{"formula": "cesium tetrafluoroborate", "sg": "Pnma, No. 62", "xc": "r2SCAN meta-GGA", "C44 [GPa]": 3.9, "C55 [GPa]": 6.8, "C66 [GPa]": 9.2}
{"formula": "bismuth germanate", "sg": "I-43d, No. 220", "xc": "r2SCAN meta-GGA", "C11 [GPa]": 120, "C12 [GPa]": 25.9, "C44 [GPa]": 44.0, "measured": "C11 = 115.8 GPa (single crystal, 298 K), C12 = 27 GPa (single crystal, 298 K), C44 = 43.6 GPa (single crystal, 298 K)"}